Calculations on monoclinic Cs5Cd2Tl10 in C2/m with r2SCAN meta-GGA yield a total magnetic moment of 0.00 μB per formula unit.
With r²SCAN+U, we obtain for monoclinic V5O12 in P2_1/c (remark: the magnetic order is undecided) a total magnetic moment of 1.00 μB per formula unit.
Calculations on trigonal KLiIrCl6 in P312 with DFT-LDA (remark: another spin order may be lower) yield a total magnetic moment of 0.90 μB per formula unit.
Calculations on monoclinic Fe6Al2PN in C2/m with HSE06 hybrid DFT (remark: another spin order may be lower) yield a total magnetic moment of 17.5 μB per formula unit.
With r2SCAN meta-GGA, we obtain for monoclinic Rb4V2O7 in C2/m a total magnetic moment of 0.00 μB per formula unit.
With r²SCAN+rVV10, we obtain for orthorhombic Co3Ni in Imm2 a total magnetic moment of 6.05 μB per formula unit.
With r2SCAN meta-GGA, we obtain for orthorhombic Cu4WO5 in Cmc2_1 a total magnetic moment of 0.00 μB per formula unit.
Calculations on hexagonal Lu3Rh2In3Sn in P-6 with DFT (PBE) yield a total magnetic moment of 0.00 μB per formula unit.